Simulation summary

formula, symmetry, case, method, remark, result
BaAgP3O9, P212121, -, r²SCAN, signs depend on the cell's orientation, piezoelectric stress coefficient e14 -0.07 C m⁻²; piezoelectric stress coefficient e25 0.02 C m⁻²; piezoelectric stress coefficient e36 0.10 C m⁻²
YAg2Zn3, P6/mmm, -, r²SCAN, -, NN Zn–Zn separation 2.65 Å; minimum silver–zinc bond distance d_min 2.69 Å; minimum yttrium–silver bond distance d_min 3.06 Å
Sr4Au3In, Pmm2, -, r²SCAN, -, minimum gold–indium bond distance d_min 2.94 Å; NN Au–Au separation 2.99 Å; minimum strontium–gold bond distance d_min 3.25 Å
SbB2O3F3, C2, -, HSE, -, computed band gap 6.28 eV
Ti5Ru, Cmmm, -, GGA-PBEsol, without LO-TO splitting, highest-frequency Γ mode without LO–TO splitting 270 1/cm
C12H6N4O2Zn, Pc, -, r²SCAN, signs depend on the cell's orientation, SHG tensor component d12 -2.56 pm/V; SHG tensor component d32 1.95 pm/V; SHG tensor component d11 0.71 pm/V; SHG tensor component d33 0.31 pm/V; SHG tensor component d13 -0.06 pm/V; SHG tensor component d31 0.02 pm/V
TlGaPaCl6, P-31c, -, r²SCAN+rVV10, -, energy above hull (E_hull) 78 meV per atom; cohesive energy 3.94 eV per atom; density 4.02 g/cm³; formation energy with SOC -1.677 eV per atom
WMo3Se2S6, P-6m2, temperature: 300 K, r²SCAN+rVV10, -, median heat-carrier speed in the most thermally conductive direction 2.7 km s⁻¹; median heat-carrier lifetime in the most thermally conductive direction 46 ps